Simulation summary

* γ2-Al$_{8}$Mn$_{5}$: DFT (r2SCAN) volumetric mass density 4.33 g/cc, energy relative to the most stable decomposition products 107 meV atom⁻¹, atomization energy per atom 3.63 eV per atom, DOS at the Fermi level 0.41 per eV per atom
* BiBa$_{2}$ (I4/mmm, tetragonal): r2SCAN+rVV10 volumetric mass density 6.02 g/cc, energy relative to the most stable decomposition products 21 meV atom⁻¹, atomization energy per atom 3.33 eV per atom, DOS at the Fermi level 0.41 per eV per atom
* Cd5Hg3Se4Te4 (R3m): DFT (PBEsol) volumetric mass density 6.605 g/cc, average nearest-neighbour interatomic distance 2.699 Å, lattice parameter along the a axis 4.458 Å, c 87.21 Å, Hg-site bond length averaged over the 4 nearest neighbours 2.733 Å
* Al$_{9}$Zn$_{5}$Zr$_{4}$ (Cmmm, orthorhombic): DFT (r2SCAN) volumetric mass density 5.18 g/cc, atomization energy per atom 3.88 eV per atom, DOS at the Fermi level 0.276 per eV per atom
* CuBF$_{5}$ (P4/n, tetragonal): r2SCAN+U+rVV10 volumetric mass density 3.82 g/cc, energy relative to the most stable decomposition products -37 meV atom⁻¹
* Hf$_{3}$Te (C2/m, monoclinic): DFT (r2SCAN) volumetric mass density 10.16 g/cc, energy relative to the most stable decomposition products 177 meV atom⁻¹, atomization energy per atom 5.60 eV per atom, DOS at the Fermi level 0.87 per eV per atom
* AlGa$_{2}$Mg$_{6}$LiTe$_{9}$ (C222, orthorhombic): r2SCAN+rVV10 volumetric mass density 4.07 g/cc, energy relative to the most stable decomposition products 75 meV atom⁻¹, atomization energy per atom 3.15 eV per atom
* Y$_{2}$SeS$_{2}$ (Pnma, orthorhombic): r2SCAN+rVV10 volumetric mass density 4.75 g/cc, energy relative to the most stable decomposition products 17 meV atom⁻¹, atomization energy per atom 5.84 eV per atom
* amorphous Zr44Hf25Ti25Ta6 oxide: r2SCAN+rVV10 (remark: a learned potential made the glass) gravimetric density 6.291 g/cc, Young's modulus 132.839 GPa, mean cation coordination number 6.254, mean bond length 2.079 Å, energy of formation from the elements -3.542 eV per atom
* VHfO$_{4}$F (P4/n, tetragonal): r2SCAN+rVV10 volumetric mass density 5.56 g/cc, energy relative to the most stable decomposition products 13 meV atom⁻¹, atomization energy per atom 6.63 eV per atom
* Al$_{2}$Si$_{8}$C$_{9}$O (P3m1, trigonal): r2SCAN+rVV10 volumetric mass density 3.23 g/cc, energy relative to the most stable decomposition products 60 meV atom⁻¹, atomization energy per atom 6.42 eV per atom, DOS at the Fermi level 0.04 per eV per atom
* InRhO3 (Pnma): DFT (r2SCAN) volumetric mass density 7.99 g/cc, energy relative to the most stable decomposition products 47 meV atom⁻¹, atomization energy per atom 4.58 eV per atom
* CoSnBiSb (Pm): DFT (PBEsol) volumetric mass density 7.282 g/cc, average nearest-neighbour interatomic distance 2.567 Å, lattice parameter along the a axis 7.368 Å, lattice parameter b 4.270 Å, c 7.371 Å, lattice angle β of the conventional cell 90.71 °
* a-Se-Ge (11 at.% Ge, balance Se): r2SCAN+rVV10 (remark: a learned potential made the glass) gravimetric density 4.193 g/cc, Young's modulus 11.057 GPa, average number of nearest neighbors per atom 2.220, mean bond length 2.368 Å, energy of formation from the elements -0.010 eV per atom
* Sn$_{2}$RuSc (Pnnm, orthorhombic): DFT (r2SCAN) volumetric mass density 7.97 g/cc, energy relative to the most stable decomposition products 31 meV atom⁻¹, atomization energy per atom 4.67 eV per atom, DOS at the Fermi level 0.47 per eV per atom
* Zr$_{4}$AsN$_{4}$Br$_{2}$ (R$\bar{3}$m, rhombohedral): r2SCAN+rVV10 volumetric mass density 5.75 g/cc, energy relative to the most stable decomposition products 39 meV atom⁻¹, atomization energy per atom 6.23 eV per atom, DOS at the Fermi level 0.13 per eV per atom
* Ti2GeSi (P21/m): DFT (r2SCAN) volumetric mass density 5.32 g/cc, energy relative to the most stable decomposition products 15 meV atom⁻¹, atomization energy per atom 5.19 eV per atom, DOS at the Fermi level 0.24 per eV per atom
* rubidium uranate (Rb$_{2}$UO$_{4}$) (I4/mmm, tetragonal): r2SCAN+U volumetric mass density 5.91 g/cc, energy relative to the most stable decomposition products -90 meV atom⁻¹
* V$_{4}$C$_{3}$Te (P6$_{3}$/mmc, hexagonal): DFT (r2SCAN) volumetric mass density 6.78 g/cc, energy relative to the most stable decomposition products 271 meV atom⁻¹, atomization energy per atom 5.84 eV per atom, DOS at the Fermi level 0.67 per eV per atom
* SmPdGe (Cmcm): DFT (PBEsol) volumetric mass density 8.770 g/cc, average nearest-neighbour interatomic distance 2.721 Å, lattice parameter along the a axis 4.348 Å, lattice parameter b 7.519 Å, c 7.631 Å, Pd-site bond length averaged over the 3 nearest neighbours 2.508 Å
* potassium aurate (KAuO$_{2}$) (Pmna, orthorhombic): DFT (r2SCAN) volumetric mass density 6.85 g/cc, energy relative to the most stable decomposition products 99 meV atom⁻¹, atomization energy per atom 3.31 eV per atom [measured: KAuO2 (Pmmm): density 7.06 g/cm³ (X-ray powder diffraction)]
* RbReCl6 (R-3): DFT (r2SCAN) volumetric mass density 3.713 g/cc, average nearest-neighbour interatomic distance 2.467 Å, lattice parameter along the a axis 9.348 Å, c 8.587 Å, Rb-site bond length averaged over the 12 nearest neighbours 3.566 Å
* Na3BaCa2P2Sb (Amm2): DFT (r2SCAN) volumetric mass density 3.269 g/cc, average nearest-neighbour interatomic distance 2.988 Å, lattice parameter along the a axis 4.576 Å, lattice parameter b 13.64 Å, c 7.651 Å, mean interatomic distance between barium and its 15 nearest neighbouring atoms 3.630 Å
* amorphous Si53Al47 oxynitride with 42% N: r2SCAN+rVV10 (remark: a learned potential made the glass) gravimetric density 2.915 g/cc, Young's modulus 166.396 GPa, mean cation coordination number 4.117, mean bond length 1.762 Å, energy of formation from the elements -2.200 eV per atom
* Ruddlesden-Popper barium orthostannate (I4/mmm, tetragonal): DFT (r2SCAN) volumetric mass density 6.54 g/cc, energy relative to the most stable decomposition products -31 meV atom⁻¹ [measured: Ba2SnO4 (I4/mmm): density 6.4 g/cm³ (nanostructure, experimental, nanocrystalline powder, hydrostatic in toluene)]
* Ta5WV4 (P4/mmm): DFT (r2SCAN) volumetric mass density 13.45 g/cc, average nearest-neighbour interatomic distance 2.742 Å, lattice parameter along the a axis 3.176 Å, c 15.82 Å, V-site bond length averaged over the 8 nearest neighbours 2.740 Å
* calcite-type aluminum orthoborate: r2SCAN+rVV10 volumetric mass density 3.63 g/cc, energy relative to the most stable decomposition products -21 meV atom⁻¹, atomization energy per atom 6.71 eV per atom
* Ni$_{13}$Fe$_{3}$ (Im$\bar{3}$m, cubic): DFT (r2SCAN) volumetric mass density 8.96 g/cc, energy relative to the most stable decomposition products 10 meV atom⁻¹, atomization energy per atom 4.74 eV per atom, DOS at the Fermi level 0.71 per eV per atom
* Ti$_{2}$ScGeN$_{2}$ (R$\bar{3}$m, rhombohedral): DFT (r2SCAN) volumetric mass density 5.43 g/cc, energy relative to the most stable decomposition products 28 meV atom⁻¹, atomization energy per atom 6.06 eV per atom, DOS at the Fermi level 0.34 per eV per atom
* SnCdGeAsP (Pm, monoclinic): hybrid DFT (HSE06) volumetric mass density 5.63 g/cc
* Ga$_{4}$Ni$_{12}$B (P4/mmm, tetragonal): DFT (PBEsol) volumetric mass density 8.99 g/cc, energy relative to the most stable decomposition products 3 meV atom⁻¹, DOS at the Fermi level 0.71 per eV per atom
* TaAl$_{2}$CaS$_{6}$ (P2$_{1}$, monoclinic): DFT (r2SCAN) volumetric mass density 3.44 g/cc, energy relative to the most stable decomposition products 47 meV atom⁻¹, atomization energy per atom 4.96 eV per atom